First-principles data

According to r2SCAN meta-GGA, Li₃Tb₂YSe₆ [C2/m] has an effective mass of electrons along the crystallographic b axis of 0.42 m_0, an effective electron mass in the a direction of 0.42 m_0 and an effective mass of electrons along the ab-plane normal of 0.54 m_0. According to r2SCAN meta-GGA, ZnIrSbO₆ [P4₂nm] has an unsigned on-site spin magnetic moment (Ir, w/ SOC) of 0.72 μ_B. According to HSE06 hybrid DFT, Sr₄Cd₂As₂Se₃ [P3̄m1] has a calculated Eg (direct) of 1.40 eV. At the r2SCAN meta-GGA level, Mg₄Ag₂Au₃ [C2/m] shows an imaginary part of the interband dielectric function at 0.5 eV of 80, an imaginary part of the interband dielectric function at 0.75 eV of 40, an imaginary part of the interband dielectric function at 1 eV of 32, an imaginary part of the interband dielectric function at 1.25 eV of 19, an imaginary part of the interband dielectric function at 1.5 eV of 11 and an imaginary part of the interband dielectric function at 2 eV of 10. According to r2SCAN+U, CuCd₂V₂O₈ [P1̄] has an energy above the ground-state hull of 17 meV per atom and a calculated density of 5.06 g/cm^3. At the r2SCAN+U shifted to the HSE06 gap level, YCr(BO₃)₂ [R3̄] shows a zero-frequency electronic refractive index of 1.84, an electronic part of the relative permittivity (εel) of 3.38, a real refractive index (589 nm) of 1.86, a zero-frequency electronic birefringence Δn(0) of 0.076, a Δn at 589 nm of 0.081 and a Vd of 47. At the r2SCAN+rVV10 level, C₁₈H₂₄F₁₂N₈NiP₂ [P1̄] shows an occupation n_2p per N atom of 3.0, a DOS-weighted average of E − E_VBM over occupied N 2p states of -6.37 eV, an occupation n_1s per H atom of 0.6, a DOS-weighted average of E − E_VBM over occupied H 1s states of -6.54 eV, an occupation n_2p per F atom of 5.6 and a DOS-weighted average of E − E_VBM over occupied F 2p states of -5.60 eV. At the r2SCAN shifted to the HSE06 gap level, Pb4ZrTi3O12 [I4mm] shows an E_onset (direct absorption, α = 1/μm) of 4.04 eV, a calculated onset energy in excess of the band gap Eg of 0.71 eV, an E_onset (direct absorption, α = 10/μm) of 4.58 eV, a direct absorption coefficient at 589 nm of 0.00 per μm and a maximum theoretical PV efficiency for a 0.5-micrometer-thick absorber (direct absorption only) of 0.3 %. At the r2SCAN+rVV10 level, TiTaMo₄ [F4̄3m] (remark: doubtful: it includes the strain energy of another functional's geometry) shows a formation energy from the elements of 0.01 eV atom⁻¹. According to r2SCAN meta-GGA, IrPd₅Al₆ [Immm] has a spectral width of the hyperbolic regime of 0.00 eV and a mean imaginary dielectric constant ε₂ due to interband transitions at wavelengths of 800 to 2500 nm of 33. According to r2SCAN meta-GGA, Mg2BeHg3Se3Te3 [Cm] has a lowest optical phonon frequency at Γ (imaginary shown as negative) of 26.49 1/cm. According to r2SCAN meta-GGA, GdOs₂CP [Cmcm] has a one-dimensional rms displacement of Gd atoms at 298 K of 0.066 Å, a one-dimensional rms displacement of Os atoms at 298 K of 0.066 Å, a one-dimensional rms displacement of C atoms at 298 K of 0.071 Å and a one-dimensional rms displacement of P atoms at 298 K of 0.064 Å. At the G0W0 from r2SCAN level, CaTi2SnO6 [Pmc21] shows a calculated smallest vertical QP gap minus fundamental QP gap (G₀W₀ without e–h interaction) of 0.14 eV. According to r2SCAN meta-GGA, CoRhPt₆ [P4/mmm] has a ratio of absorption cross-section to particle volume for a small sphere suspended in water at wavelengths of 400 to 700 nm of 11 μm²/μm³ and a ratio of absorption cross-section to particle volume for a small sphere suspended in water at wavelengths of 700 to 1350 nm of 2.7 μm²/μm³. According to r2SCAN+rVV10, XeF₃ [P2₁/c] has a stiffness matrix element C11 of 25.2 GPa, a stiffness matrix element C12 of 12.5 GPa, a stiffness matrix element C13 of 11.5 GPa, a stiffness matrix element C22 of 28.5 GPa, a stiffness matrix element C23 of 11.8 GPa and a stiffness matrix element C33 of 28.6 GPa. At the r2SCAN meta-GGA level, Zn19Ta14Te18S4 [P-4m2] shows a formation energy from the elements of -0.46 eV atom⁻¹. According to r2SCAN+rVV10 with HSE06 band edges, a Sb_Al center in ordered Ga₀.₅Al₀.₅Sb [I4̄2d] (Δμ at the growth limit of lowest defect ΔHf) (remark: further charges may be stable) has a defect formation energy of the -4 charge state for EF at the valence band edge of 7.97 eV. According to r2SCAN shifted to the HSE06 gap, AgMgUS₄ [Imma] has a zero-frequency electronic refractive index of 2.58, an electronic part of the relative permittivity (εel) of 6.65, a real refractive index (589 nm) of 2.88, a zero-frequency electronic birefringence Δn(0) of 0.198, a Δn at 589 nm of 0.217 and an E_onset (direct absorption, α = 1/μm) of 1.89 eV. According to SevenNet-l3i5 (machine-learned potential), indium vanadate-I has a lowest optical phonon frequency at Γ (imaginary shown as negative) of 39.82 1/cm. At the DFT (PBEsol) level, Y2AsO2 [I4/mmm] shows a lowest optical phonon frequency at Γ (imaginary shown as negative) of 71.96 1/cm. At the DFT-LDA level, ordered GaSb₀.₇₅P₀.₂₅ [P4̄3m] shows a lowest optical phonon frequency at Γ (imaginary shown as negative) of 58.41 1/cm. At the r2SCAN+U+rVV10 level, Sr₂MnCl₆ [P2₁/c] shows a dNN(Mn–Cl) of 2.48 Å and a dNN(Sr–Cl) of 2.90 Å. According to r2SCAN meta-GGA, Sc₃Ir₂PdAl₃ [P6̄2m] has a spectral width of the hyperbolic regime of 0.00 eV and a mean imaginary dielectric constant ε₂ due to interband transitions at wavelengths of 800 to 2500 nm of 43. At the r2SCAN+U level, BaGdCo₂O₅ [P4/mmm] shows a modulus of the gadolinium nuclear quadrupole coupling e²Qq/h of 155 MHz, a highest zero-field quadrupole resonance frequency of the Gd nuclei of 77.7 MHz, a Co-site Vzz of -6.69 ×10²¹ V/m², a ηQ(Co) of 0.66, a modulus of the cobalt nuclear quadrupole coupling e²Qq/h of 67.9 MHz and a highest zero-field quadrupole resonance frequency of the Co nuclei of 13.9 MHz. According to r2SCAN meta-GGA, FeRh₅Ir₆ [Immm] has a Fe-site Vzz of -0.38 ×10²¹ V/m². At the r2SCAN meta-GGA level, La2MgGa [Cmcm] shows a stiffness matrix element C44 of 30.0 GPa, a stiffness matrix element C55 of 11.0 GPa and a stiffness matrix element C66 of 30.9 GPa. According to r2SCAN meta-GGA, SrMoN₃ [P1] (T/K = 600) has a cubic force at classical thermal amplitudes (% of harmonic) of 21, a percent of heat-carrying phonon scattering due to four-phonon processes of 14 and a tunnelling contribution as a percentage of thermal conductivity of 12. According to r2SCAN meta-GGA, Sc₃MgHf₂ [P4/mmm] has a N_3d(EF) of Sc in states/(eV·Sc atom) of 0.87 and a N_5d(EF) of Hf in states/(eV·Hf atom) of 0.93. At the r2SCAN meta-GGA level, Sr₃MgGeN₄ [Pnna] shows an average LO phonon energy of 50 meV. At the r2SCAN+rVV10 and HSE06 level, gadolinium sesquichloride (Gd₂Cl₃) [C2/m] shows a maximum polar LO phonon wavenumber of 244 1/cm. At the r2SCAN meta-GGA level, Ca3Cu2Al7 [R-3m] shows a bulk modulus B0 of 72 GPa. According to MACE-MPA-0 (machine-learned potential), Al5CoPd3Pt [Pmm2] has a bulk modulus B0 of 168 GPa.